At the HISS level, monoclinic CoZrHfAs (P2_1/m, No. 11) shows a density of states within about 0.2 eV of the Fermi level of 0.426 states/eV per atom.

At the OFR2 level, HfTiAsB (P63mc) shows a density of states within about 0.2 eV of the Fermi level of 0.324 states/eV per atom.

At the HSE12s level, the (10-10) hexagonal NiPdGe surface (P-62m, No. 189) (film thickness 10.8 Å) shows a density of states within about 0.2 eV of the Fermi level of 0.264 states/eV per atom.

According to LDA, tetragonal Cd4YSr (I-4m2, No. 119) (keeping the SrYGa4 lattice) has a density of states within about 0.2 eV of the Fermi level of 0.820 states/eV per atom.

At the BEEF-vdW level, the (10-10) hexagonal Zn3CuSc3Si2 surface (P-62m, No. 189) (film thickness 22.1 Å) shows a density of states within about 0.2 eV of the Fermi level of 0.405 states/eV per atom.

According to r2SCAN, tetragonal Pt2LuSi2 (I4/mmm, No. 139) has a density of states within about 0.2 eV of the Fermi level of 0.512 states/eV per atom.

At the LDA level, Au2AgCoIn2 (C2) (remark: not the ground state) shows a density of states within about 0.2 eV of the Fermi level of 0.581 states/eV per atom and a largest spin moment on one atom of 0.000 μB.

According to LDA, orthorhombic AlCo5IrMo (Amm2, No. 38) (biaxially strained by -1% in the (100) plane) (remark: doubtful: the average over energy may be far from the value at the Fermi level itself, and can even change the other way) has a density of states within about 0.2 eV of the Fermi level of 1.232 states/eV per atom.

According to TASK, tetragonal InBa5 (P4/mmm, No. 123) (biaxially strained by -1.2% in the (100) plane) has a density of states within about 0.2 eV of the Fermi level of 1.096 states/eV per atom.

According to MS-PBEl, MgTi5 (P-6m2) (at 15 GPa) has a density of states within about 0.2 eV of the Fermi level of 0.842 states/eV per atom.

At the PBEsol level, HfMn2Zn3 (P4/mmm) (on the lattice of HfTi2Zn3) shows a density of states within about 0.2 eV of the Fermi level of 0.642 states/eV per atom, a spin polarisation near the Fermi level of -18.27 %, a shear modulus (Hill average) of 37.30 GPa, a Young's modulus (Hill average) of 96.11 GPa, an elastic constant C11 of 87.58 GPa and an elastic constant C12 of 69.61 GPa.

According to PBEsol, tetragonal NiPtLa2B2N2 (P-4m2, No. 115) has a density of states within about 0.2 eV of the Fermi level of 0.393 states/eV per atom, a shear modulus (Hill average) of 79.38 GPa, a Young's modulus (Hill average) of 206.9 GPa, an elastic constant C11 of 252.1 GPa, an elastic constant C12 of 147.1 GPa and an elastic constant C13 of 119.5 GPa.

At the PBEsol level, rhombohedral Bi2RuKO6 (R3, No. 146) (-3.6% (0001) biaxial strain, out-of-plane dimension fixed) shows a density of states within about 0.2 eV of the Fermi level of 0.474 states/eV per atom, a spin polarisation near the Fermi level of -32.74 %, a largest spin moment on one atom of 0.537 μB, an energy relative to the unstrained cell of 35.14 meV/atom and a mean in-plane stress, positive in tension of -10.93 GPa.

According to r2SCAN, tetragonal NbVZrSb (I4/mmm, No. 139) has a density of states within about 0.2 eV of the Fermi level of 0.757 states/eV per atom.

At the r2SCAN level, rhombohedral Ga4IrRu3 (R-3m, No. 166) shows a density of states within about 0.2 eV of the Fermi level of 0.647 states/eV per atom.

According to AM05, tetragonal AlZnNi (P4_2/mmc, No. 131) has a density of states within about 0.2 eV of the Fermi level of 0.361 states/eV per atom.

According to PBEsol, NbGe (Immm) (-1.5% uniaxial strain along [100]) has a density of states within about 0.2 eV of the Fermi level of 0.355 states/eV per atom, a mean Fermi velocity of 3.071 10⁵ m/s, an energy relative to the unstrained cell of 1.511 meV/atom and a uniaxial stress, positive in tension of -1.466 GPa.

At the HSEsol level, tetragonal GaPd4Pt4 (I4/mmm, No. 139) (keeping the Pt4Ni4Ga lattice) shows a density of states within about 0.2 eV of the Fermi level of 0.646 states/eV per atom.

At the r2SCAN level, hexagonal FeNb6Sb2 (P-62m, No. 189) shows a density of states within about 0.2 eV of the Fermi level of 0.663 states/eV per atom, a shear modulus (Hill average) of 68.13 GPa, a Young's modulus (Hill average) of 181.1 GPa, an elastic constant C11 of 282.8 GPa, an elastic constant C12 of 144.8 GPa and an elastic constant C13 of 124.2 GPa.

According to mBEEF, rhombohedral HfLuN2 (R-3m, No. 166) has a density of states within about 0.2 eV of the Fermi level of 0.211 states/eV per atom and a mean Fermi velocity of 9.143 10⁵ m/s.

According to r2SCAN, tetragonal Cu2La3 (I4/mmm, No. 139) has a density of states within about 0.2 eV of the Fermi level of 1.075 states/eV per atom.

According to AM05, hexagonal AlNiMg2 (P6_3/mmc, No. 194) has a density of states within about 0.2 eV of the Fermi level of 0.342 states/eV per atom.

At the HSE06 level, γ-TiCu (P4/nmm) (+1.2% biaxial strain in the (100) plane) shows a density of states within about 0.2 eV of the Fermi level of 0.455 states/eV per atom, a mean Fermi velocity of 4.710 10⁵ m/s, an energy relative to the unstrained cell of 2.420 meV/atom and a mean in-plane stress, positive in tension of 2.216 GPa.

At the PBEsol level, cubic AlCu2Ir (F-43m, No. 216) shows a density of states within about 0.2 eV of the Fermi level of 0.347 states/eV per atom, a mean Fermi velocity of 7.264 10⁵ m/s, an elastic constant C11 of 191.8 GPa, an elastic constant C12 of 202.4 GPa and an elastic constant C44 of 116.1 GPa.